DFT results

r2SCAN run on hexagonal samarium rhodium germanide Sm2RhGe3 in P6/mmm finished: unit cell volume = 253.3 Å³, number of atoms in the cell = 12
r2SCAN+U run on Ni2ScO3 in P21/m finished: unit cell volume = 136.1 Å³, number of formula units Z = 2
revPBE+D3(BJ) run on rhombohedral ordered Cd0.6Zn0.4S0.8Se0.2 in R3m finished: unit cell volume (hexagonal axes, 30 atoms) = 695.1 Å³
PET-OMAD-S (machine-learned potential) run on SrSi2 in P6/mmm finished: unit cell volume (Z = 1) = 66.27 Å³, volume per atom = 22.09 Å³
r2SCAN run on Mn6Fe7 in I4/mmm finished: unit cell volume (Z = 2) = 335.9 Å³
MACE-MPA-0 (machine-learned potential) run on orthorhombic Sn3SiSe8 in C222 finished: unit cell volume = 653.6 Å³, number of formula units Z = 2, volume per atom = 27.23 Å³
SG4 run on rhombohedral ZnAl4As4Se in R3m finished: unit cell volume (hexagonal axes) = 680.4 Å³, number of formula units Z = 3
r2SCAN run on tetragonal niobium vanadium oxide Nb3V5O20 in P4 finished: unit cell volume = 362.3 Å³, number of atoms in the cell = 28
PBEsol run on double perovskite Ba2ScNbO6 in Fm-3m finished: unit cell volume = 548.8 Å³, number of formula units Z = 4
optB88-vdW run on monoclinic Zr3Se4TeS in Cm finished: unit cell volume (Z = 2) = 475.3 Å³
PBE+U run on BaScVO4 in Cmcm finished: unit cell volume = 388.4 Å³, number of atoms in the cell = 28
PET-OMAD-S (machine-learned potential) run on tetragonal La-Y-Cd compound La2YCd in P4/mmm finished: unit cell volume (Z = 1) = 116.8 Å³
PBEsol run on TaW2MoP4 in P3m1 finished: unit cell volume (Z = 1) = 116.1 Å³
PBE+D3(BJ) run on As2Se3 in R-3m finished: unit cell volume (hexagonal axes, Z = 3) = 334.8 Å³, volume per atom = 22.32 Å³
r2SCAN+rVV10 run on rhombohedral cesium lead niobium chloride Cs2PbNb6Cl18 in R-3 finished: unit cell volume (hexagonal axes, Z = 3) = 2024 Å³
PBE+D3(BJ) run on CdZnO2 in R3m finished: unit cell volume (hexagonal axes) = 171.1 Å³, number of formula units Z = 3, volume per atom = 14.26 Å³
r2SCAN run on Mg4BeSi10O25 in Cc finished: unit cell volume (160 atoms) = 2144 Å³, volume per atom = 13.40 Å³
r2SCAN run on tetragonal Ta-Nb-W compound Ta2NbW in P4/mmm finished: unit cell volume (Z = 1) = 69.44 Å³, volume per atom = 17.36 Å³
SevenNet-l3i5+D3(BJ) (machine-learned potential) run on orthorhombic calcium fluoride CaF2 in Pmc21 finished: unit cell volume (6 atoms) = 85.71 Å³
r2SCAN run on orthorhombic lanthanum nickel silicide La3Ni4Si4 in Immm finished: unit cell volume (Z = 2) = 406.6 Å³, volume per atom = 18.48 Å³
r2SCAN run on tetragonal Cu2BeSiS4 in I-42m finished: unit cell volume = 265.6 Å³, number of formula units Z = 2
r2SCAN run on tri-α-PbO2-type ZnTa2O6 finished: unit cell volume (Z = 4) = 408.6 Å³
PBEsol run on orthorhombic Ba-Sr-Al compound BaSrAl8 in Cmmm finished: unit cell volume = 447.5 Å³, number of formula units Z = 2, volume per atom = 22.38 Å³
PBE run on cubic lutetium lead sulfide Lu3PbS4 in Pm-3m finished: unit cell volume (8 atoms) = 171.4 Å³, volume per atom = 21.43 Å³
PBEsol run on rhombohedral lanthanum lutetium oxide LaLuO3 in R-3 finished: unit cell volume (hexagonal axes) = 455.5 Å³, number of atoms in the cell = 30, volume per atom = 15.18 Å³
r2SCAN run on La3SnO in Pm-3m finished: unit cell volume (Z = 1) = 129.5 Å³
r2SCAN run on orthorhombic Ni-Pt-Cu compound NiPtCu3 in Pnma finished: unit cell volume = 242.2 Å³, number of formula units Z = 4
r2SCAN run on trigonal SrGeTeO6 in P312 finished: unit cell volume (9 atoms) = 121.6 Å³
MACE-MPA-0 (machine-learned potential) run on rhombohedral Ba-Ir-Ni-Cu compound BaIrNiCu in R3m finished: unit cell volume (hexagonal axes) = 262.1 Å³, number of atoms in the cell = 12, volume per atom = 21.84 Å³
PBEsol run on tetragonal Mg-Hf-Pd compound Mg3HfPd4 in P4/mmm finished: unit cell volume (8 atoms) = 129.8 Å³, volume per atom = 16.22 Å³
r2SCAN run on Mg2Cu in P6222 finished: unit cell volume = 319.5 Å³, number of formula units Z = 6, volume per atom = 17.75 Å³
r2SCAN+D3(BJ) run on cubic rubidium lithium mercury telluride RbLiHgTe in F-43m finished: unit cell volume (Z = 4) = 501.8 Å³